DFT results

| Crystal | Space group | System | Functional | Result |
|---|---|---|---|---|
| CoBO3 | R-3c | temperature: 300 | r2SCAN | largest principal value of the r2SCAN BTE lattice thermal conductivity tensor at 300 K 70.53 W/m-K; direction-averaged phonon thermal conductivity of the isotopically pure crystal at 300 K from the Boltzmann transport equation with r2SCAN 69.12 W/m-K; r2SCAN BTE 4ph share of heat-carrying phonon scattering at T = 300 K 2.2 %; mean free path above which phonons carry half of the heat at 300 K (Boltzmann transport, r²SCAN) 127.6 nm; BTE-calculated LTC along the a axis at 300 K using r2SCAN 70.53 W/m-K; lattice thermal conductivity along the b axis at 300 K (BTE, r2SCAN) 70.53 W/m-K |
| ZB InAs | - | - | r²SCAN+rVV10 | largest principal value of the r2SCAN BTE lattice thermal conductivity tensor at 300 K 26.96 W/m-K |
| Ge3P4 | P-43m | - | r2SCAN | largest principal value of the r2SCAN BTE lattice thermal conductivity tensor at 300 K 24.62 W/m-K; direction-averaged phonon thermal conductivity of the isotopically pure crystal at 300 K from the Boltzmann transport equation with r2SCAN 29.89 W/m-K; r2SCAN BTE 4ph share of heat-carrying phonon scattering at T = 300 K 6.9 %; mean free path above which phonons carry half of the heat at 300 K (Boltzmann transport, r²SCAN) 102.7 nm; BTE-calculated LTC along the a axis at 300 K using r2SCAN 24.62 W/m-K; lattice thermal conductivity along the b axis at 300 K (BTE, r2SCAN) 24.62 W/m-K |
| MoSI | F-43m | temperature: 300 | r2SCAN | largest principal value of the r2SCAN BTE lattice thermal conductivity tensor at 300 K 4.19 W/m-K; direction-averaged phonon thermal conductivity of the isotopically pure crystal at 300 K from the Boltzmann transport equation with r2SCAN 4.24 W/m-K; r2SCAN BTE 4ph share of heat-carrying phonon scattering at T = 300 K 3.1 %; mean free path above which phonons carry half of the heat at 300 K (Boltzmann transport, r²SCAN) 42.8 nm; BTE-calculated LTC along the a axis at 300 K using r2SCAN 4.19 W/m-K; lattice thermal conductivity along the b axis at 300 K (BTE, r2SCAN) 4.19 W/m-K |
| Lu2UO6 | Immm | - | r2SCAN | largest principal value of the r2SCAN BTE lattice thermal conductivity tensor at 300 K 8.48 W/m-K |
| YScSe3 | Cmcm | - | r2SCAN | largest principal value of the r2SCAN BTE lattice thermal conductivity tensor at 300 K 3.00 W/m-K |
| 4H-SnS2 | P6_3mc | - | r²SCAN+rVV10 | largest principal value of the r2SCAN BTE lattice thermal conductivity tensor at 300 K 16.00 W/m-K |